Calculated properties

| Crystal | Symmetry | expt. | Functional | Theoretical band gap Eg [eV] |
|---|---|---|---|---|
| marcasite-type iron diselenide | - | band gap 0.9 eV | GW (G₀W₀@PBE) | 0.6 |
| Li2ZnW2N4 (lithium zinc tungsten nitride) | P3m1 | - | hybrid DFT (HSE06) | 0.6 |